DFT results

compound  symmetry  system  theory  electronic heat capacity coefficient γ [mJ/(mol K²)]
NiSn$_4$Sb$_5$  Fmmm  -  PBEsol+DMFT  15.62
WVS3Se  P3m1  under biaxial strain of +1% in the (0001) plane  PBEsol+DMFT  13.020
Ru$_2$PtCuAl$_2$  P4/mmm  -  PBEsol+DMFT  17.388
Rh$_3$ReAs$_4$  Pm  -  PBEsol+DMFT  9.656
RuIr$_3$  Pmmm  -  PBEsol+DMFT  8.884
Fe2Si  P-62m  at 6 GPa  PBEsol+DMFT  36.81
MnCu$_4$S$_5$  I-4  +2% biaxial strain in the (001) plane  PBEsol+DMFT  25.53
Pt$_5$Ni  -  (010) surface slab, about 12 Å thick, with Ir for the outermost Pt  PBEsol+DMFT  27.834